- C6H22B10Ge2 (space group P2/c): r2SCAN+rVV10 hull distance 78 meV atom⁻¹, cohesion energy 4.33 eV per atom, crystallographic density Dx 1.60 g/cm3